DFT results

Calculations on BiCmO2Cl2 (P4mm) with r2SCAN shifted to the HSE06 gap yield a static refractive index n(0) of 2.21, an ε_∞ of 4.90, a refractive index at 589 nm of 2.28, a long-wavelength refractive-index anisotropy of 0.072, a Δn(589 nm) of 0.077 and an Abbe number of 26. Calculations on amorphous Zr63B22Au15 with r2SCAN (remark: a learned potential made the glass) yield a mass density ρ_m of 7.955 g/cc, an average coordination number of 11.61, a mean bond length of 2.969 Å and an E_form of -0.316 eV/atom. Calculations on a (100)-oriented Al₄InPSb₄ surface (I4̄) (4.8 Å film) with WC yield an electron work function of 4.68 eV. With r2SCAN, we obtain for rutile GeO₂ (+2.25% shear strain between [001] and [110]) a lowest zone-center optical phonon frequency (negative if imaginary) of 166.7 cm⁻¹. With r2SCAN, we obtain for Ge₃Hf₅ (P6₃/mcm) a vibrational free energy at 50 K of 27 meV atom⁻¹, a vibrational free energy at 100 K of 23 meV atom⁻¹, a vibrational free energy at 200 K of 2 meV atom⁻¹, a vibrational free energy at 298 K of -30 meV atom⁻¹, a vibrational free energy at 600 K of -172 meV atom⁻¹ and a vibrational free energy at 1000 K of -420 meV atom⁻¹. Calculations on F₁₂NaSc₄ (I4/mmm) with HSE06 yield a calculated single-spin-channel band gap of 9.64 eV. With r2SCAN, we obtain for Ce₄O₁₁Tl₂ (P2₁/c) a bulk modulus of 153 GPa. Calculations on a substitutional vanadium impurity at the Ta site in S₂TaTe₂Zr (P3m1) (1 in 4) with optB88-vdW (remark: doubtful: it includes the strain energy of another functional's geometry) yield an energy of substitution of -0.34 eV. With r2SCAN+rVV10, we obtain for Zn3(AsO4)2·8H2O (C2/m) a valence-band density-of-states effective mass of 8.1 m_0, a N_v at 300 K of 5.8e+20 cm⁻³ and an energy separation between the two highest valence bands of 0.08 eV. Calculations on GePdTe₃ (C2/m) with r2SCAN+rVV10 shifted to the HSE06 gap yield a principal refractive index at 589 nm (7° from a) of 3.22, a RI at 589 nm (close to the ab-plane normal) of 4.50 and a b-axis refractive index at 589 nm of 5.18. Calculations on the (110) surface of MgHgSe2 (I-42d) (6.4 Å film) with HSE12 yield a calculated E_g^dir of 2.722 eV. With r2SCAN, we obtain for Ba₆O₈Zr (Fm3̄m) a mean on-site force constant Φ_ii of Ba of 92 N/m, a mean on-site force constant Φ_ii of Zr of 290 N/m and a mean on-site force constant Φ_ii of O of 92 N/m. Calculations on BiLa₄Sb₂Se (P2/m) with r2SCAN+rVV10 yield an ε_1 at 633 nm of 9.6 and an ε_2 at 633 nm of 8.7. With r2SCAN, we obtain for CuK₂O₇P₂ (Pnma) a net magnetic moment μ of 0.00 μB/atom. Calculations on Nb₃Ru (Cmcm) with r2SCAN yield an absorptive part of the interband relative permittivity at 3 eV of 20 and an absorptive part of the interband relative permittivity at 5 eV of 16. With mBJ, we obtain for Be₄Te₅Zn (I4̄m2) an electron effective mass of 0.41 m_0. Calculations on InPdSn₂ (P2₁/m) with r2SCAN yield an intraband plasma frequency of 5.84 eV, a v_F,rms of 8.64 ×10⁵ m/s, a product of resistivity and mean free path of 13.2 ×10⁻¹⁶ Ω m², a minimum plasma frequency of 5.50 eV, a ħω_p (max) of 6.17 eV and a resistivity–mean free path product along the best axis of 12.2 ×10⁻¹⁶ Ω m². With r2SCAN+rVV10, we obtain for AsCl₃F₂Rb₂ (P1̄) a formation energy relative to the convex hull of 0.0 meV atom⁻¹, a cohesive energy of the solid of 3.42 eV/atom and a mass per unit volume of 3.38 g/cc. With r2SCAN, we obtain for AuCa₃ (Pnma) an elastic modulus c44 of 4.4 GPa, an elastic modulus c55 of 17.6 GPa and an elastic modulus c66 of 14.8 GPa. With r2SCAN, we obtain for BaO₆Ta₂ (Pbam) (at 600 K) a median heat-carrier speed in the most thermally conductive direction of 3.0 km/s and a median phonon scattering time for heat-carrying modes in the direction of best heat conduction of 0.76 ps. Calculations on CrLaS₃ (Pnma) with r2SCAN yield an EFG V_zz (La) of -2.97 ×10²¹ V/m², a quadrupole asymmetry parameter for lanthanum of 0.48, a La quadrupolar coupling constant C_Q (absolute value) of 14.8 MHz, a position of the highest-frequency peak in the lanthanum NQR spectrum of 3.09 MHz, an EFG V_zz (Cr) of -2.61 ×10²¹ V/m² and a quadrupole asymmetry parameter for chromium of 0.51. Calculations on the Sr_Rb defect (6-fold site) in H₆Rb₃Rh (Fm3̄m) (1 in 12) with LDA (remark: doubtful) yield a total spin moment per cell of 0.000 Bohr magnetons and a largest local magnetic moment (spin contribution) of 0.000 Bohr magnetons. Calculations on Cd₃S₂Te (Cc) with r2SCAN yield a bulk modulus of 52 GPa. With r2SCAN, we obtain for W2Mn4Al3C3 (C2/c) a DOS at E_F with SOC of 0.34 per eV per atom and a cohesive energy E_c including the spin-orbit interaction of 5.26 eV/atom.